According to r²SCAN, CaZnZr$_2$N$_4$ (No. 63) has a number of electrons in occupied 3d states per Zn atom of 9.9, a DOS-weighted average of E − E$_{VBM}$ over occupied Zn 3d states of -6.58 eV, a number of electrons in occupied 4d states per Zr atom of 2.1, a DOS-weighted average of E − E$_{VBM}$ over occupied Zr 4d states of -3.18 eV, a number of electrons in occupied 2p states per N atom of 4.4 and a DOS-weighted average of E − E$_{VBM}$ over occupied N 2p states of -2.51 eV.
At the r2SCAN+rVV10 level, BaCaZnP$_2$ (No. 36) (at 600 K) shows an a-axis phonon thermal conductivity κ$_{ph}$ of 2.1 W/m-K, a lattice thermal conductivity along [010] of 0.83 W/m-K and a κ$_L$,c of 1.1 W/m-K.
At the r2SCAN+U level, LiNi$_2$AtO$_6$ (No. 146) shows a theoretical direct band gap of 0.82 eV and a theoretical band gap including spin-orbit coupling of 0.77 eV.
According to r²SCAN, HfTi$_4$Ni (No. 123) has a shortest Ti–Ni distance of 2.60 angstrom, a minimum Ti–Ti interatomic distance of 2.82 angstrom and a minimum Hf–Hf interatomic distance of 2.98 angstrom.
At the PET-OMat-S (machine-learned potential) level, YLuBi$_2$ (No. 123) (on the lattice of YUBi2) (remark: without LO-TO splitting) shows a highest optical phonon frequency at Γ of 131 cm⁻¹.
At the r²SCAN level, the (010) wurtz-stannite Cu$_2$HgSiSe$_4$ surface (terminated by 2 Se over 2 Cu) shows a γ$_{surf}$ of 0.2 J m-2.
At the r2SCAN+rVV10 level, ordered Mg$_{0.5}$Hg$_{0.5}$Te (No. 160) shows a ΔE(VB1–VB2) of 0.00 eV.
At the r2SCAN+rVV10 level, C$_{22}$H$_{18}$CuN$_{10}$O$_{14}$S$_4$ (No. 2) shows a hull distance of 519 meV per atom, an E$_{coh}$ of 4.68 eV/atom and a crystal density of 1.88 g/cm^3.